compound; method; interfacial work of separation [J m-2]; d_min (film–substrate) [Å]; work function difference (PrPt2 minus HfN) [eV]
Fd-3m PrPt2(100) on a Fm-3m hafnium nitride (100) substrate; r2SCAN+rVV10; 2.29; 2.24; 2.07